Calculated properties

Crystal, Space group, Functional, Result
silver aluminum telluride AgAl5Te8, P-42m, r2SCAN+rVV10, principal component of the electric field gradient at the silver site -2.40 ×10²¹ V/m²; Ag-site field-gradient asymmetry parameter 0.00
LaNi2AsN, Cmcm, "Meep, on r2SCAN", wire-grid extinction ratio (ER) at λ = 365 nm 18.2 dB; wire grid polarizer transmission (365 nm) 65 %